First-principles data

* P63/mmc C(0001) on Cmc21 Y3GaO6(110): r2SCAN+rVV10 (remark: this method failed a lab check: work of separation) work of separation 0.38 J m-2
* Cu2AlBS4 [I-4], (001) biaxial strain, ε∥ = +1.6%, ε⊥ = 0: HSE06 hybrid DFT calculated E_gap 3.0 eV
* Y3ScIn12 [P4/mmm], (114) surface, terminated by Y3ScIn12 over Y3ScIn12: r2SCAN meta-GGA surface energy per unit area 0.7 J m-2
* Ru2VO5 [P21/c]: r2SCAN+U (remark: the magnetic order is undecided) largest atom-resolved magnetic moment 1.30 μB, saturation magnetic polarisation Js 0.13 T, absolute DOS spin polarization at EF 56 %
* Bi2PdZrO6 [C2], substitutional F impurity at the O site, growth environment most conducive to this defect, lattice site 4c (0.18, 0.39, 0.81): r2SCAN with HSE06 band edges (remark: further charges may be stable) defect formation energy with EF halfway between the VBM and CBM 0.32 eV
* PdSeO3 [C2/m], temp. 300 K: r2SCAN+rVV10 median group velocity of heat-carrying phonons along the direction of lowest thermal conductivity 1.3 km s⁻¹, median phonon lifetime (heat-carrying modes, minimum-κ direction) 17 ps
* Ag4SbS4 [Cmcm]: r2SCAN meta-GGA formation enthalpy -0.1 eV/atom
* P63/mmc Tl(0001) on Pmn21 Te2SO7(110): r2SCAN+rVV10 minimum interfacial distance 2.47 Å, interfacial dipole shift -1.83 eV
* Na3PO3S [R3c]: HSE06 hybrid DFT calculated E_gap 5.5 eV
* Sr2Pt2Cd [Immm], (001) surface, ending in Sr over Pt2Cd: r2SCAN meta-GGA surface energy per unit area 0.7 J m-2
* Sr3AgAu3 [C2/m]: r2SCAN meta-GGA number of electrons in occupied 4d states per Ag atom 9.9, centroid of the occupied Ag 4d PDOS (EF = 0) -4.97 eV, number of electrons in occupied 5d states per Au atom 9.9, centroid of the occupied Au 5d PDOS (EF = 0) -4.63 eV
* CrMnRuSi [F-43m], 99Ru Mössbauer spectrum: r2SCAN meta-GGA Ru isomer shift δ (vs. Ru metal) -0.29 mm/s, eQV_zz(Ru) 0.00 mm/s